Calculated properties

## Ni₅YSb (#62)
DFT-PBE results
unit cell volume: 399.6 Å³
number of atoms in the cell: 28
volume per atom: 14.27 Å³

## Pt₇Zr (#139)
DFT-r2SCAN results
unit cell volume: 253.7 Å³
number of atoms in the cell: 16

## cubic BN
PET-OMAD-S (machine-learned potential) results
conventional cell volume: 46.85 Å³
number of formula units Z: 4

## Au6In (C2/m)
DFT-r2SCAN results
volume of the unit cell: 252.2 Å³
number of atoms in the cell: 14

## NbPt2 (Immm)
GAM results
unit cell volume: 96.85 Å³
number of atoms in the cell: 6

## Pd3Ag13 (Amm2)
DFT-r2SCAN results
cell volume: 536.0 Å³
number of formula units Z: 2
volume per atom: 16.75 Å³

## PbGeO₃ (#148)
rev-vdW-DF2 results
cell volume (hexagonal axes, 30 atoms): 467.1 Å³
volume per atom: 15.57 Å³

## In₃Ca (#221)
DFT (LDA) results
cell volume: 94.50 Å³
number of atoms in the cell: 4

## SnTa₂ZrC₂ (#164)
DFT-r2SCAN results
unit-cell volume (Z = 2): 180.1 Å³

## Ta2Mo2GeSi7 (Imm2)
AM05 results
unit cell volume: 335.6 Å³
number of formula units Z: 2
volume per atom: 13.98 Å³

## MoTa₂H₂ (#119)
DFT-r2SCAN results
cell volume V: 114.2 Å³
number of formula units Z: 2

## Ti3Ta3C4Si2 (P3m1)
PET-OMat-S (machine-learned potential) results
unit-cell volume (Z = 1): 150.8 Å³

## ordered SrPb₂Sb₁.₅As₀.₅ (#8)
MACE-MPA-0 (machine-learned potential) results
unit cell volume: 713.4 Å³
number of atoms in the cell: 20
volume per atom: 35.67 Å³

## ZnCd₂Te₃ (#119)
PET-OMat-S (machine-learned potential) results
cell volume: 407.8 Å³
number of formula units Z: 2

## Pt₅Ba₁₂P (#12)
r²SCAN+rVV10 results
volume of the conventional unit cell (36 atoms): 1636 Å³
volume per atom: 45.44 Å³

## Al₂In₂NAs₃ (#38)
PET-OMat-S (machine-learned potential) results
unit cell volume (Z = 2): 360.2 Å³
volume per atom: 22.51 Å³

## RbNiCl3 (P63/mmc)
PET-OMat-S (machine-learned potential) results
volume of the unit cell (Z = 2): 257.1 Å³

## ordered Cd₂SnSe₀.₅Te₂.₅ (#156)
DFT-r2SCAN results
volume of the conventional unit cell (12 atoms): 342.4 Å³

## HfSiGeO6 (P2)
DFT-PBE results
unit-cell volume: 165.2 Å³
number of atoms in the cell: 9

## Ba4Ni3Cr(P2O7)4 (P1)
r²SCAN+U results
unit cell volume: 574.6 Å³
number of atoms in the cell: 44
volume per atom: 13.06 Å³

## Th₂NAsO (#156)
PET-MAD-S 1.6 (machine-learned potential) results
unit cell volume (5 atoms): 98.88 Å³

## GaCd₂CsSe₄ (#121)
optB86b-vdW+U results
conventional cell volume: 468.9 Å³
number of atoms in the cell: 16
volume per atom: 29.31 Å³

## W₃Nb₃Ta (#63)
DFT-PBEsol results
remark: doubtful: it relaxed to a cell whose proportions differ from the given one's by over 8%
volume of the conventional unit cell: 464.5 Å³
number of atoms in the cell: 28

## ZnMg₃Te₄ (#8)
DFT (LDA) results
cell volume V: 504.8 Å³
number of formula units Z: 2